compound & symmetry & theory & result \\
\hline
In$_3$S$_4$ & R$\bar{3}$m & r2SCAN+rVV10 & energy above the ground-state hull 44 meV per atom; cohesive energy 3.60 eV/atom; total density of states (TDOS) at E$_F$ 0.13 per eV per atom; γ$_{bare}$ 2.24 mJ/(mol K²); ρ$_{calc}$ 5.05 g/cm³ \\
Nb5GaP2 & I4/mcm & r²SCAN & energy above the ground-state hull 0.0 meV per atom; cohesive energy 6.03 eV/atom; total density of states (TDOS) at E$_F$ 0.49 per eV per atom; γ$_{bare}$ 9.36 mJ/(mol K²); ρ$_{calc}$ 7.75 g/cm³ \\
NiPtAl2 & P4/mmm & r²SCAN & energy above the ground-state hull 73 meV per atom; cohesive energy 5.20 eV/atom; total density of states (TDOS) at E$_F$ 0.40 per eV per atom; γ$_{bare}$ 3.80 mJ/(mol K²); ρ$_{calc}$ 9.68 g/cm³; formation energy E$_f$ calculated with spin–orbit coupling (SOC) -0.806 eV/atom \\
ZrCrSi2 & Immm & r²SCAN & energy above the ground-state hull 37 meV per atom; cohesive energy 5.20 eV/atom; total density of states (TDOS) at E$_F$ 0.38 per eV per atom; γ$_{bare}$ 3.64 mJ/(mol K²); ρ$_{calc}$ 5.51 g/cm³ \\
Ca$_2$Ni & Cmcm & r²SCAN & energy above the ground-state hull 39 meV per atom; cohesive energy 2.99 eV/atom; total density of states (TDOS) at E$_F$ 0.60 per eV per atom; γ$_{bare}$ 4.23 mJ/(mol K²); ρ$_{calc}$ 2.71 g/cm³ \\
BaLaRh$_2$In$_4$ & Amm2 & r²SCAN & energy above the ground-state hull 33 meV per atom; cohesive energy 3.97 eV/atom; total density of states (TDOS) at E$_F$ 0.37 per eV per atom; γ$_{bare}$ 6.96 mJ/(mol K²); ρ$_{calc}$ 8.04 g/cm³ \\
Y$_3$C$_5$ & P4/mmm & r²SCAN & energy above the ground-state hull 93 meV per atom; cohesive energy 6.67 eV/atom; total density of states (TDOS) at E$_F$ 0.19 per eV per atom; γ$_{bare}$ 3.52 mJ/(mol K²); ρ$_{calc}$ 4.53 g/cm³ \\
Ca$_3$CuAl$_3$Si$_2$ & P$\bar{6}$2m & r²SCAN & energy above the ground-state hull 15 meV per atom; cohesive energy 3.81 eV/atom; total density of states (TDOS) at E$_F$ 0.22 per eV per atom; γ$_{bare}$ 4.59 mJ/(mol K²); ρ$_{calc}$ 2.98 g/cm³ \\